{"formula": "In3Al2BP3Sb3", "sg": "P31m", "xc": "PET-OMat-S (machine-learned potential)", "unit-cell volume (12 atoms) [Å³]": 312.7}
{"formula": "AgAl₃As₂Te₂", "sg": "P4̄m2", "xc": "PET-OMAD-S (machine-learned potential)", "unit-cell volume (8 atoms) [Å³]": 210.0}
{"formula": "Mg-Li-Sn compound MgLi₂Sn", "sg": "Fm3̄m", "xc": "DFT-LDA", "unit-cell volume [Å³]": 279.9, "number of atoms in the cell": 16}
{"formula": "GeS2", "sg": "I-42d", "xc": "DFT (r2SCAN)", "unit-cell volume (Z = 4) [Å³]": 289.2, "volume per atom [Å³]": 24.10}